Calculated properties

ordered Ti0.5Hf0.5Ga3 (P4/mmm) by r2SCAN (remark: doubtful) → N(E) within ~0.2 eV of E_F 0.498 states/eV per atom
Al2V5W (Pbam) by r2SCAN → NN V–Al separation 2.57 Å, first-neighbor distance r(V–V) 2.59 Å, NN V–W separation 2.61 Å